DFT results

compound & space group & case & experiment & theory & remark & result \\
\hline
In$_2$AsSb & P3m1, trigonal & - & - & DFT (PBEsol) & - & absolute entropy at 298.15 K 169.36 J/(mol K) \\
TiZrVTe$_6$ & Cm, monoclinic & +0.8% (001) biaxial strain & - & PBEsol+DMFT & - & electronic specific heat coefficient 53.352 mJ/(mol K²) \\
Ta$_3$Fe & Pm$\bar{3}$n, cubic & - & - & PBEsol+DMFT & - & electronic specific heat coefficient 8.636 mJ/(mol K²) \\
Ba2PtAu & Amm2 & - & - & r2SCAN meta-GGA & - & E_above_hull 14 meV/atom; cohesive energy 4.12 eV per atom; total DOS at the Fermi energy 0.54 per eV per atom; γ$_{bare}$ 5.12 mJ/(mol K²); D$_{calc}$ 8.78 g/cm3; heat of formation with spin-orbit effects included -0.788 eV per atom \\
Fe & Fm-3m & at 5 GPa & Fe (bcc (alpha), Im-3m) at ambient pressure: linear thermal expansion coefficient = 11.7 10⁻⁶/K (298 K); Fe (bcc, Im-3m) at ambient pressure: Grüneisen parameter = 1.6 (298 K, from expansion, compressibility and heat capacity); Fe (α, Im-3m) at ambient pressure: heat capacity = 26 J/(mol K) (300 K), standard entropy = 6.52 cal/(mol K) (298 K) & DFT-LDA & doubtful & α$_V$/3 (300 K) 7.828 ppm/K; overall Grueneisen parameter (T = 300 K) 2.092; C$_p$ at room temperature 23.88 J/(mol K); absolute entropy at 298.15 K 25.02 J/(mol K) \\
β-Co & - & - & Co (P63/mmc): Sommerfeld coefficient = 4.73 mJ/(mol K²) (low-temperature specific heat) & PBEsol+DMFT & - & electronic specific heat coefficient 10.65 mJ/(mol K²) \\
Sc2PtPd & Fm-3m & - & - & PBEsol+DMFT & - & electronic specific heat coefficient 5.824 mJ/(mol K²) \\
LaMn2SiGeC & P4mm & - & - & PBEsol+DMFT & - & electronic specific heat coefficient 55.902 mJ/(mol K²) \\
HfPdCuAl & F$\bar{4}$3m, cubic & - & - & r2SCAN meta-GGA & - & E_above_hull 15 meV/atom; cohesive energy 5.09 eV per atom; total DOS at the Fermi energy 0.36 per eV per atom; γ$_{bare}$ 3.40 mJ/(mol K²); D$_{calc}$ 10.04 g/cm3; heat of formation with spin-orbit effects included -0.600 eV per atom \\
La$_3$FeIn & P4mm, tetragonal & - & - & PBEsol+DMFT & - & electronic specific heat coefficient 12.890 mJ/(mol K²) \\
ScMo$_5$ & P4/mmm, tetragonal & - & - & PBEsol+DMFT & - & electronic specific heat coefficient 11.880 mJ/(mol K²) \\
α-NaN$_3$ & - & - & NaN3 (R-3m): standard entropy = 96.86 J/(mol K) (298 K) & r2SCAN meta-GGA & - & vibrational entropy S$_{vib}$ at T = 50 K 7.6 J/(mol K); vibrational entropy S$_{vib}$ at T = 100 K 28.0 J/(mol K); vibrational entropy S$_{vib}$ at T = 200 K 64.4 J/(mol K); vibrational entropy S$_{vib}$ at T = 298 K 91.2 J/(mol K); vibrational entropy S$_{vib}$ at T = 600 K 145.6 J/(mol K); vibrational entropy S$_{vib}$ at T = 1000 K 190.4 J/(mol K) \\